crystal	symmetry	functional	large-polaron mass m$_{pol}$ (electrons) [mₑ]
Hg2GeSe4	I-4	r2SCAN+rVV10, with polar phonons by Feynman's polaron	0.097
HgAl$_{2}$Se$_{4}$	Fd$\bar{3}$m	r2SCAN+rVV10, with polar phonons by Feynman's polaron	0.076